First-principles data

crystal & space group & case & theory & remark & result \\
\hline
La2 O6 Ti1 Zn1 & R-3 & - & r²SCAN & - & field gradient Vzz (O) -1.69 ×10²¹ V/m²; field gradient's asymmetry (O) 0.94; quadrupole coupling size (O) 1.05 MHz; highest NQR line (O) 0.280 MHz \\
InSbS3 & C2/m & - & r2SCAN+rVV10 & - & exfoliation energy 16.5 meV/Å²; exfoliation energy 42 meV/atom; exfoliation energy from a better stacking 16.7 meV/Å² \\
ZnGa3 & P-6m2 & on the lattice of ZnAl3 & PBEsol & - & lowest optical phonon at the zone centre (negative if imaginary) -30.84 cm⁻¹ \\
Sc2P2Se3Te3 & Pm & at 4 GPa & evGW0@r2SCAN & doubtful & calculated smallest direct gap 0.425 eV \\
AgZn3 & P-6m2 & - & r²SCAN & - & volume 15.0 Å³ per atom \\
Mg17CuZn11 & Cm & - & r²SCAN & - & mean Bader basin volume (Mg) 7.7 Å³; mean Bader basin volume (Cu) 35.0 Å³; mean Bader basin volume (Zn) 32.3 Å³ \\
C2 Ga2 Nb3 Zr1 & P3m1 & - & r²SCAN & - & permittivity at 633 nm (ε1) 6.8; permittivity at 633 nm (ε2) 18 \\
Al1 As1 Te1 & Pca2$_1$ & temp. 300 K & r²SCAN & - & frequency below which heat is carried (50%) 64 cm-1; frequency below which heat is carried (90%) 100 cm-1 \\